First-principles data

- TaFe2Pt in I-4m2, no. 119: r2SCAN meta-GGA energy of formation -0.29 eV/atom
- La5Al in C2/m, no. 12: r2SCAN meta-GGA bulk modulus 25 GPa
- ordered Hf0.5Zr0.5NI in Pmm2, no. 25: r2SCAN+rVV10 energy of formation -1.67 eV/atom
- NiMn2Ti3(PO4)6 in R3: HSE06 hybrid DFT calculated least direct gap 3.59 eV